| Compound | Symmetry | System | Method | Result |
|---|---|---|---|---|
| Hf2ZrSnS8 | P1 | - | evGW@r²SCAN | calculated band gap 1.82 eV |
| Y3NiPt2 intermetallic | P21/m | - | r²SCAN | absorption of a small sphere in water (400 to 700 nm) 19 μm²/μm³; absorption of a small sphere in water (700 to 1350 nm) 5.8 μm²/μm³ |
| Co7Ir3 intermetallic | C2/m | - | r²SCAN+SOC | magnetic anisotropy constant 11.4 MJ/m³; magnetic anisotropy energy 1.2 meV per magnetic atom; magnetic anisotropy field 18 T; magnetic hardness parameter 2.42; bound on the energy product 490 kJ/m³; spin magnetisation 1.57 T |
| normal spinel MgAl2O4 | - | XPS Al 2p signal, reference: aluminium, in space group 225 | r²SCAN | binding energy from the valence band top 71.56 eV; binding energy shift -1.14 eV; initial state part of the shift -3.65 eV; screening part of the shift 2.51 eV |
| Ti2Al intermetallic | P-62m | neutral Ti-site vacancy (next to 6 Al and 6 Ti), 36-site supercell | DFT-LDA | density of states within about 0.4 eV of the Fermi level 0.998 states/eV per atom |
| LaYBi2 intermetallic | R-3m | - | r²SCAN+rVV10 | states at Fermi level with spin-orbit coupling 0.16 per eV per atom |
| Sb2Te2S | R-3m | - | r²SCAN+rVV10 | percent change of axes for 1 percent of volume (a) 0.15; percent change of axes for 1 percent of volume (c) 0.70 |
| MgRhPdSb | F-43m | - | HSE | calculated band gap 0.00 eV |
| Li4Al3Ge3O12I | P-43n | - | r²SCAN | rms displacement along one axis at 298 K (Li) 0.125 Å; rms displacement along one axis at 298 K (Al) 0.080 Å; rms displacement along one axis at 298 K (Ge) 0.077 Å; rms displacement along one axis at 298 K (O) 0.096 Å; rms displacement along one axis at 298 K (I) 0.141 Å |
| Na2CeThTe4 (sodium cerium thorium telluride) | P2/m | - | r²SCAN+rVV10 | volume 32.7 Å³/atom |
| Cu2MgSiSeS3 | Cm | F on S's site, site 2a at 0.89 0 0.73, in the growth that favours it most | r²SCAN with HSE06 band edges | formation energy with Fermi level in mid gap 2.23 eV |
| Ba2CaTe3 | Fddd | - | r²SCAN+SOC | valence spin splitting 0.00 meV; valence spin splitting coefficient α 0.00 eV Å; conduction spin splitting 0.00 meV; conduction spin splitting coefficient α 0.00 eV Å |